Calculated properties

crystal & symmetry & system & theory & remark & result \\
\hline
Y3Rh9Sn3Si2 & P-62m & - & r2SCAN+SOC & The undoped crystal's own electrons and holes change the coefficient by 10 μV/K or more up to 10²¹ per cm³ at 300 K, up to 10²¹ at 600 K and up to 10²¹ at 900 K, and the second set's often at heavier doping and lower temperature too. Those values, of which some even have their sign reversed, hang on the overlap, and on giving electrons and holes the same relaxation time. HSE06 gives these bands no gap & ni at room temperature 4.1e+21 cm⁻³; ni at 600 K 4.1e+21 cm⁻³; ni at 900 K 4.1e+21 cm⁻³ \\
Ca5Pd2Au2 & Cmce & - & DFT (r2SCAN) & - & Im ε_inter at ħω = 3 eV 5.9; Im ε_inter at ħω = 5 eV 3.9 \\
Ca8PdAu2 & C2/m & - & DFT (r2SCAN) & - & Pd 4d PDOS per atom integrated over occupied states 9.7; occupied Pd 4d band centre relative to EF -3.37 eV; Au 5d PDOS per atom integrated over occupied states 9.9; occupied Au 5d band centre relative to EF -4.95 eV \\
CaCu3MnRu3O12 & R-3 & - & r2SCAN+U & - & magnetic moment 0.00 μB/atom \\
HfNiGe2 & P4/nmm & - & DFT (r2SCAN) & - & lowest zone-centre optic mode frequency (negative when imaginary) 88.74 cm^-1 \\
CsAsO3 & Pbcm & - & r2SCAN+rVV10 & - & computed bandgap energy 3.89 eV \\
27R-SiC & R3m & interstitial Li & r2SCAN with HSE06 band edges & - & transition level ε(+1/0) measured from the VBM 2.86 eV; transition level ε(+1/0) measured down from the CBM 0.06 eV \\
glassy 48.1Al2O3–28.1HfO2–23.7TiO2 (mol%) & - & - & r2SCAN+rVV10 & a learned potential made the glass & κ_min (Cahill-Pohl, 300 K) 1.2 W m⁻¹ K⁻¹; Cahill–Pohl κ_min in the high-temperature limit 1.5 W m⁻¹ K⁻¹; longitudinal sound velocity vl 6.51 km/s; transverse speed of sound 3.45 km/s \\